First-principles data

DFT (r2SCAN) predicts that orthorhombic V2Ga in Cmcm has a first-neighbor distance r(V–V) of 2.54 Å and a V–Ga nearest-neighbor distance of 2.64 Å. DFT (r2SCAN) predicts that orthorhombic CrGa2Sb2 in Ibam has a Cr–Ga nearest-neighbor distance of 2.66 Å and a Ga–Sb nearest-neighbor distance of 2.73 Å. r²SCAN+U gives cubic Na3Co(CO3)2Cl in Fd-3 a C–O nearest-neighbor distance of 1.29 Å, a Co–O nearest-neighbor distance of 2.11 Å, a Na–O nearest-neighbor distance of 2.34 Å and a Na–Cl nearest-neighbor distance of 2.83 Å. DFT (r2SCAN) predicts that NiAu6Zn5 in Immm has an Au–Zn nearest-neighbor distance of 2.68 Å and a Ni–Au nearest-neighbor distance of 2.69 Å. DFT (r2SCAN) predicts that inverse spinel copper(II) gallate in Imma has a Ga–O nearest-neighbor distance of 1.86 Å and a Cu–O nearest-neighbor distance of 1.97 Å. DFT (r2SCAN) gives YbBiGeO5 in Pbca a Ge–O nearest-neighbor distance of 1.74 Å, a Bi–O nearest-neighbor distance of 2.15 Å and an Yb–O nearest-neighbor distance of 2.26 Å. DFT (r2SCAN) predicts that cubic Y6Sn2ON in Fm-3m has an Y–N nearest-neighbor distance of 2.37 Å, an Y–O nearest-neighbor distance of 2.41 Å and an Y–Sn nearest-neighbor distance of 3.38 Å. DFT (r2SCAN) predicts that tetragonal Au5ZnSb in P4/mmm has a first-neighbor distance r(Au–Au) of 2.85 Å, an Au–Zn nearest-neighbor distance of 2.85 Å and an Au–Sb nearest-neighbor distance of 2.91 Å. DFT (r2SCAN) predicts that Ni2ZnIn2 in Immm has a Ni–Zn nearest-neighbor distance of 2.39 Å and a Ni–In nearest-neighbor distance of 2.69 Å. r²SCAN+rVV10 predicts that monoclinic GaHTe in Cm has a first-neighbor distance r(H–H) of 0.74 Å, a first-neighbor distance r(Ga–Ga) of 2.43 Å and a Ga–Te nearest-neighbor distance of 2.66 Å. DFT (r2SCAN) gives monoclinic Na2Sr3PuO6 in C2/m a Pu–O nearest-neighbor distance of 2.27 Å, a Sr–O nearest-neighbor distance of 2.46 Å and a Na–O nearest-neighbor distance of 2.54 Å. DFT (r2SCAN) gives tetragonal Zr2TiPd9 in P4/mmm a first-neighbor distance r(Pd–Pd) of 2.76 Å, a Ti–Pd nearest-neighbor distance of 2.76 Å and a Zr–Pd nearest-neighbor distance of 2.81 Å. DFT (r2SCAN) gives cubic ScZrIrCu in F-43m a Sc–Cu nearest-neighbor distance of 2.82 Å, a Sc–Ir nearest-neighbor distance of 2.82 Å and a Zr–Ir nearest-neighbor distance of 2.82 Å. r²SCAN+U gives monoclinic MnAmTeO6 in C2/c a Te–O nearest-neighbor distance of 1.91 Å, a Mn–O nearest-neighbor distance of 1.94 Å and an Am–O nearest-neighbor distance of 2.30 Å. DFT (r2SCAN) gives cubic MgPtAuZn in F-43m a Mg–Au nearest-neighbor distance of 2.72 Å, a Mg–Pt nearest-neighbor distance of 2.72 Å and a Pt–Zn nearest-neighbor distance of 2.72 Å. DFT (r2SCAN) predicts that Sc5Mg2Rh2Ga in P4/mbm has a Sc–Rh nearest-neighbor distance of 2.61 Å, a Sc–Ga nearest-neighbor distance of 2.91 Å and a Mg–Rh nearest-neighbor distance of 3.07 Å. r²SCAN+rVV10 gives C2H6Br2SSe in P21/c a C–H nearest-neighbor distance of 1.09 Å, a C–S nearest-neighbor distance of 1.79 Å, a Se–S nearest-neighbor distance of 2.28 Å and a Se–Br nearest-neighbor distance of 2.49 Å. DFT (r2SCAN) gives BiCmO3 in C2/m a Bi–O nearest-neighbor distance of 2.18 Å and a closest curium–oxygen separation of 2.38 Å. DFT (r2SCAN) predicts that monoclinic Sr6AgIn3 in P2_1/m has a Sr–Ag nearest-neighbor distance of 3.22 Å, a Sr–In nearest-neighbor distance of 3.32 Å and a first-neighbor distance r(In–In) of 3.36 Å. DFT (r2SCAN) gives orthorhombic Ca3CuAg2 in Pnma a Cu–Ag nearest-neighbor distance of 2.62 Å and a Ca–Cu nearest-neighbor distance of 3.02 Å. DFT (r2SCAN) gives orthorhombic Y2Co3Ga9 in Cmcm a Co–Ga nearest-neighbor distance of 2.48 Å and an Y–Ga nearest-neighbor distance of 2.95 Å. DFT (r2SCAN) gives melilite-type Pr2Be2GeO7 a Be–O nearest-neighbor distance of 1.57 Å, a Ge–O nearest-neighbor distance of 1.75 Å and a Pr–O nearest-neighbor distance of 2.39 Å. DFT (r2SCAN) predicts that monoclinic Ca3MgRh in C2/m has a Mg–Rh nearest-neighbor distance of 2.64 Å and a Ca–Rh nearest-neighbor distance of 2.87 Å. r²SCAN+U predicts that monoclinic Li4NiMoO6 in C2 has a Mo–O nearest-neighbor distance of 1.92 Å, a Ni–O nearest-neighbor distance of 2.05 Å and a Li–O nearest-neighbor distance of 2.06 Å. DFT (r2SCAN) gives orthorhombic LaRuB4 in Pbam a first-neighbor distance r(B–B) of 1.70 Å, a Ru–B nearest-neighbor distance of 2.30 Å and a La–B nearest-neighbor distance of 2.76 Å. r²SCAN+rVV10 gives tetragonal K4AgBr5 in I4 an Ag–Br nearest-neighbor distance of 2.83 Å and a K–Br nearest-neighbor distance of 3.14 Å. r²SCAN+rVV10 gives orthorhombic La2AgScSe5 in Cmc2_1 an Ag–Se nearest-neighbor distance of 2.52 Å, a Sc–Se nearest-neighbor distance of 2.61 Å and a La–Se nearest-neighbor distance of 3.01 Å. r²SCAN+U+rVV10 predicts that Rb2LiCrI6 in C2/m has a Cr–I nearest-neighbor distance of 2.76 Å, a Li–I nearest-neighbor distance of 2.91 Å and a Rb–I nearest-neighbor distance of 3.71 Å. DFT (r2SCAN) gives Sc4TiIn3 in I4/mmm a Sc–In nearest-neighbor distance of 3.01 Å and a Sc–Ti nearest-neighbor distance of 3.06 Å. r²SCAN+U gives rhombohedral FrCr(CO3)2 in R-3 a C–O nearest-neighbor distance of 1.28 Å, a Cr–O nearest-neighbor distance of 1.99 Å and a Fr–O nearest-neighbor distance of 3.10 Å. DFT (r2SCAN) predicts that orthorhombic Y5Zn2Se2 in Cmce has a first-neighbor distance r(Zn–Zn) of 2.68 Å, an Y–Se nearest-neighbor distance of 2.98 Å and an Y–Zn nearest-neighbor distance of 2.98 Å. DFT (r2SCAN) predicts that Cu(IO3)2 in P21 has an I–O nearest-neighbor distance of 1.81 Å and a Cu–O nearest-neighbor distance of 1.95 Å.